Calculated properties

| crystal | theory | remark | result |
|---|---|---|---|
| orthorhombic PbBr2(100) on top of trirutile MgTa2O6(100) | r²SCAN+rVV10 | - | work of separation per unit area 0.45 J/m^2; smallest cross-interface atomic separation 2.48 Å; interfacial dipole energy -0.21 eV |
| tetragonal BaSrTi2O6(100) [perovskite (110)] on top of orthorhombic YFeO3(001) | r²SCAN+rVV10 | - | work of separation per unit area 2.72 J/m^2; smallest cross-interface atomic separation 2.01 Å; interfacial dipole energy -0.19 eV |
| α-NdB3O6(10-1) on top of trigonal CaZn2As2(10-11) | r²SCAN+rVV10 | - | work of separation per unit area 0.509 J/m^2; smallest cross-interface atomic separation 2.21 Å; interfacial dipole energy -0.469 eV |
| tetragonal TaMoN(001) on top of bcc W(100) | r²SCAN+rVV10 | - | work of separation per unit area 5.29 J/m^2; smallest cross-interface atomic separation 2.04 Å; contact potential difference -1.35 eV |
| antifluorite K2S(110) on top of orthorhombic MgSiN2(010) | r²SCAN+rVV10 | - | work of separation per unit area 0.63 J/m^2; smallest cross-interface atomic separation 2.46 Å; interfacial dipole energy -0.94 eV |
| wurtzite-derived Zn2PN3(100) on top of monoclinic HfZrO4(10-2) [ferroelectric hafnia (210)] | r²SCAN+rVV10 | - | work of separation per unit area 1.68 J/m^2; smallest cross-interface atomic separation 1.94 Å; interfacial dipole energy 0.29 eV |
| cubic CaTe(100) on top of cubic KCl(100) | r²SCAN+rVV10 | - | work of separation per unit area 0.536 J/m^2; smallest cross-interface atomic separation 3.03 Å; interfacial dipole energy 1.93 eV |
| hexagonal MoSe2(0001) on top of antifluorite K2Te(111) | r²SCAN+rVV10 | - | work of separation per unit area 0.27 J/m^2; smallest cross-interface atomic separation 3.49 Å; interfacial dipole energy 0.95 eV |
| Ag(111) on fluorite-type CoSi2(111) | r²SCAN+rVV10 | - | interface separation energy 2.40 J/m^2; min(W_sep, 2γ_metal) 2.40 J/m^2; θc 21 °; interface spacing 2.13 Å |
| rhombohedral Bi2Se3(0001) on top of scheelite-type HfGeO4(001) | r²SCAN+rVV10 | - | work of separation per unit area 0.31 J/m^2; smallest cross-interface atomic separation 3.12 Å; interfacial dipole energy -0.17 eV |
| cubic Rb2Se(111) on top of cubic SrN2O6(111) | r²SCAN+rVV10 | - | work of separation per unit area 0.173 J/m^2; smallest cross-interface atomic separation 3.01 Å; interfacial dipole energy -1.95 eV |
| rhombohedral Ba2BiSbO6(10-11) on top of trigonal MgAl2C2(0001) | r²SCAN+rVV10 | - | work of separation per unit area 0.75 J/m^2; smallest cross-interface atomic separation 1.90 Å; interfacial dipole energy -1.78 eV |
| rock-salt KH(110) on top of orthorhombic CsPbBr3(010) | r²SCAN+rVV10 | - | work of separation per unit area 0.703 J/m^2; smallest cross-interface atomic separation 1.98 Å; interfacial dipole energy -2.66 eV |
| P63/mmc Co(0001) on F-43m GaSb(110) | r²SCAN+rVV10 | this method failed a lab check: work of separation | work of separation per unit area 1.96 J/m^2 |
| Fm-3m Pd(110) on Pnma Tl2BeF4(001) | r²SCAN+rVV10 | this method failed a lab check: work of separation | work of separation per unit area 1.11 J/m^2 |
| bcc W(110) on top of monoclinic Y2Si2O7(010) | r²SCAN+rVV10 | this method failed a lab check: work of separation | work of separation per unit area 1.10 J/m^2 |
| Pm-3n Nb3Ge(100) on Fd-3m YIr2(100) | r²SCAN+rVV10 | - | work of separation per unit area 5.43 J/m^2; smallest cross-interface atomic separation 2.59 Å; contact potential difference -1.03 eV |
| tetragonal AgAlS2(101) on top of cubic LaAlO3(110) | r²SCAN+rVV10 | - | work of separation per unit area 1.41 J/m^2; smallest cross-interface atomic separation 1.75 Å; interfacial dipole energy 1.42 eV |
| P-6m2 MoC(11-20) on R32 Ga7Te10(01-12) | r²SCAN+rVV10 | this method failed a lab check: work of separation | work of separation per unit area 1.77 J/m^2 |
| cubic NiAl(110) on top of hexagonal YCu5(10-10) | r²SCAN+rVV10 | - | work of separation per unit area 2.79 J/m^2; smallest cross-interface atomic separation 2.39 Å; contact potential difference 1.51 eV |
| cubic LaNi2(111) on top of cubic InSb(110), fit 2 | r²SCAN+rVV10 | this method failed a lab check: work of separation | work of separation per unit area 2.11 J/m^2 |
| cubic CoSi(110) on top of proustite Ag3AsS3(11-20) | r²SCAN+rVV10 | this method failed a lab check: work of separation | work of separation per unit area 1.35 J/m^2 |
| trigonal CaCd2P2(0001) on top of rhombohedral BaSnF6(11-20) | r²SCAN+rVV10 | - | work of separation per unit area 0.32 J/m^2; smallest cross-interface atomic separation 2.47 Å; interfacial dipole energy 0.06 eV |
| CuAu(101) on TaN-ended TaN(0001) (ε-TaN structure) | r²SCAN+rVV10 | - | interface separation energy 1.93 J/m^2; min(W_sep, 2γ_metal) 1.93 J/m^2; θc 68 °; interface spacing 2.18 Å |
| rhombohedral Sb(01-15) on top of rhombohedral ZnSnO3(11-20) | r²SCAN+rVV10 | this method failed a lab check: work of separation | work of separation per unit area 0.60 J/m^2 |
| fluorite-type NiSi2(110) on top of rhombohedral LiNbO3(11-20) | r²SCAN+rVV10 | this method failed a lab check: work of separation | work of separation per unit area 1.21 J/m^2 |
| cubic Fe(100) on top of orthorhombic SrRuO3(010) | r²SCAN+rVV10 | - | work of separation per unit area 4.33 J/m^2; smallest cross-interface atomic separation 1.91 Å; contact potential difference -0.856 eV |
| Pmc21 AlInN2(010) [wurtzite (10-10)] on P63mc GaN(10-10) | r²SCAN+rVV10 | - | work of separation per unit area 4.10 J/m^2; smallest cross-interface atomic separation 1.96 Å; interfacial dipole energy -0.697 eV |
| cubic CdTe(110) on top of cubic BP(110) | r²SCAN+rVV10 | - | work of separation per unit area 0.700 J/m^2; smallest cross-interface atomic separation 2.40 Å; interfacial dipole energy -0.965 eV |
| fcc Pb(100) on top of orthorhombic ZrGe2(010) | r²SCAN+rVV10 | - | work of separation per unit area 1.40 J/m^2; smallest cross-interface atomic separation 2.88 Å; contact potential difference -0.624 eV |
| tetragonal ZnSiAs2(110) on top of tetragonal Ca4Sb2O(001) | r²SCAN+rVV10 | - | work of separation per unit area 0.55 J/m^2; smallest cross-interface atomic separation 2.71 Å; interfacial dipole energy 0.99 eV |
| Bi(0001) on α-MoB-type WB(110) | r²SCAN+rVV10 | - | interface separation energy 1.08 J/m^2; θc 0 °; interface spacing 2.17 Å |